Computed values

According to r2SCAN+U shifted to the HSE06 gap, MnH2CPO6 in C2/m, #12 has an index of refraction at 53° to the a-axis for a wavelength of 589 nm of 1.57, a n(589 nm) at 31° from c of 1.63 and a nb(589 nm) of 1.70.

At the r2SCAN shifted to the HSE06 gap level, IO4P in C2/c, #15 shows an energy at which direct absorption first reaches 1 per micrometre of 4.31 eV, a theoretical offset of the absorption onset above the band gap of 0.28 eV, an energy at which direct absorption first reaches 10 per micrometre of 5.08 eV, a direct absorption coefficient at 589 nm of 0.00 per μm and an ideal solar cell efficiency for a 0.5 μm thick absorber with direct absorption only of 0.0 %.

According to r²SCAN, AgBiCuF6 in C2/c has a mass per unit volume of 6.01 g/cm^3.

At the r2SCAN with HSE06 band edges level, the point defect H_i in AsAuO4 in C2/c, #15 shows a luminescence band width at room temperature for capture of a hole by the defect with charge 0 of 0.58 eV.

At the HSE06 level, Be on Ga's site next to a vacancy of Ga in wurtzite GaN in P63mc (remark: Be_Ga–v_Ga(0) can rearrange into a lower defect; Be_Ga–v_Ga can rearrange into a lower defect) shows an association energy for neutral pair from neutral constituents (isolated defects minus complex) of 0.92 eV.

According to r2SCAN+rVV10 and r2SCAN, In2Se4Zn in P-42m, #111 has a maximum thickness-shear-mode (TSM) coupling coefficient k² of 2.0 %, a largest thin-film piezoelectric coefficient e31,f of 0.25 C/m² and an energy harvesting figure of merit in the optimum orientation of 0.64 GPa.

According to r²SCAN, CrFe4Ir in F-43m, #216 has a Cr 3d PDOS at EF (states/eV/Cr atom) of 0.35, a Fe 3d PDOS at EF (states/eV/Fe atom) of 0.42 and an Ir 5d PDOS at EF (states/eV/Ir atom) of 0.40.

According to r²SCAN, NbTi on amorphous HfO2 (remark: a learned potential made the glass) has a vacuum WF of the gate electrode with the dielectric removed of 3.698 eV and an unrelaxed interfacial separation energy per unit area of 3.885 J/m².

At the r²SCAN level, Ca2PtZn in P21/m shows a shortest Pt–Zn bond length of 2.54 Å, a shortest Ca–Pt bond length of 3.03 Å and a shortest Ca–Zn bond length of 3.03 Å.

According to r2SCAN+U, AgAsCoO4 in I-4, #82 has a local magnetic moment on Co of 2.53 μB and a local magnetic moment on O of 0.04 μB.

According to r²SCAN, Mn2CoPo3 in P63/mmc has a cell volume per atom of 25 A^3/atom.

According to MACE-MPA-0+D3(BJ) (machine-learned potential), the neutral point defect Va_P (8-fold site) in Ba2MgP2 in Cmc2_1, #36 (30-atom cell, from the pure elements) has an E_form of 2.9 eV.